First-principles data

Q: What does DFT-r2SCAN give for Ti₂MnB₂ (space group P4/mbm)?
A: The ρ × λ (worst axis) is 33.1 ×10⁻¹⁶ Ω m².

Q: What does DFT-r2SCAN give for Hf4W2Al3C3 (space group C2/c)?
A: The ρ × λ (worst axis) is 49.2 ×10⁻¹⁶ Ω m².

Task: estimate the DFT-r2SCAN result for La2Co5Ga4 (space group Fmmm).
Answer: ρ × λ (worst axis) 35.4 ×10⁻¹⁶ Ω m² and transport spin polarisation 36 %

Task: estimate the DFT-r2SCAN result for Y₁₂Cu₅Al (space group Immm).
Answer: ρ × λ (worst axis) 42.8 ×10⁻¹⁶ Ω m²

Task: estimate the DFT-r2SCAN result for Ir (space group P42/mnm).
Answer: ρ × λ (worst axis) 6.83 ×10⁻¹⁶ Ω m²

Task: estimate the DFT-r2SCAN result for tungsten phosphide (WP) (space group P6̄m2).
Answer: ρ × λ (worst axis) 12.3 ×10⁻¹⁶ Ω m²